First-principles data

At the r²SCAN with spin–orbit coupling level, mobile electrons in MgBe₂S₃ in Cc, #9 shows a highest power factor normalised by the relaxation time at 300 K of 5.9 ×10¹⁰ W/(m K² s), a highest power factor normalised by the relaxation time at 600 K of 20 ×10¹⁰ W/(m K² s) and a highest power factor normalised by the relaxation time at 900 K of 37 ×10¹⁰ W/(m K² s).
According to HSE06 with spin–orbit coupling, mobile electrons in Ba₄YCuW₂O₁₂ in P4/mmm, #123 has a highest power factor normalised by the relaxation time at 300 K of 7.0 ×10¹⁰ W/(m K² s), a highest power factor normalised by the relaxation time at 600 K of 13 ×10¹⁰ W/(m K² s) and a highest power factor normalised by the relaxation time at 900 K of 19 ×10¹⁰ W/(m K² s).
According to HSE06 with spin–orbit coupling, mobile electrons in Ba₂Ca₂BiSbO in I4mm, #107 has a highest power factor normalised by the relaxation time at 300 K of 2.5 ×10¹⁰ W/(m K² s), a highest power factor normalised by the relaxation time at 600 K of 6.7 ×10¹⁰ W/(m K² s) and a highest power factor normalised by the relaxation time at 900 K of 12 ×10¹⁰ W/(m K² s).
At the r²SCAN with spin–orbit coupling level, mobile electrons in Sr₂Pt₃O₈ in C2/m, #12 (remark: The undoped crystal's own electrons and holes change the coefficient by 10 μV/K or more up to 10¹⁸ per cm³ at 900 K, and the second set's often at heavier doping and lower temperature too. Those values hang on the gap, and on giving electrons and holes the same relaxation time. r2SCAN usually makes a gap too narrow. HSE06 gives these bands a gap of 2.90 eV) shows a highest power factor normalised by the relaxation time at 300 K of 11 ×10¹⁰ W/(m K² s), a highest power factor normalised by the relaxation time at 600 K of 17 ×10¹⁰ W/(m K² s) and a highest power factor normalised by the relaxation time at 900 K of 17 ×10¹⁰ W/(m K² s).
At the HSE06 with spin–orbit coupling level, free holes in Sr₂TaO₃N in Cmcm, #63 shows a highest power factor normalised by the relaxation time at 300 K of 10 ×10¹⁰ W/(m K² s), a highest power factor normalised by the relaxation time at 600 K of 19 ×10¹⁰ W/(m K² s) and a highest power factor normalised by the relaxation time at 900 K of 28 ×10¹⁰ W/(m K² s).
At the HSE06 with spin–orbit coupling level, mobile electrons in TiSn₇O₁₆ in Immm, #71 shows a highest power factor normalised by the relaxation time at 300 K of 2.2 ×10¹⁰ W/(m K² s), a highest power factor normalised by the relaxation time at 600 K of 7.2 ×10¹⁰ W/(m K² s) and a highest power factor normalised by the relaxation time at 900 K of 13 ×10¹⁰ W/(m K² s).
According to HSE06 with spin–orbit coupling, free holes in CuHgInTe₃ in Cm, #8 has a highest power factor normalised by the relaxation time at 300 K of 4.4 ×10¹⁰ W/(m K² s), a highest power factor normalised by the relaxation time at 600 K of 15 ×10¹⁰ W/(m K² s) and a highest power factor normalised by the relaxation time at 900 K of 30 ×10¹⁰ W/(m K² s).
According to r²SCAN with spin–orbit coupling, free holes in Ba₃Sr₃As₄P₂ in P-62m, #189 (remark: The undoped crystal's own electrons and holes change the coefficient by 10 μV/K or more up to 10¹⁸ per cm³ at 600 K and up to 10¹⁹ at 900 K, and the second set's often at heavier doping and lower temperature too. Those values, of which some even have their sign reversed, hang on the gap, and on giving electrons and holes the same relaxation time. r2SCAN usually makes a gap too narrow. HSE06 gives these bands a gap of 0.87 eV) has a (PF/τ)_max (300 K, abs(S) ≥ 100 μV/K) of 3.9 ×10¹⁰ W/(m K² s).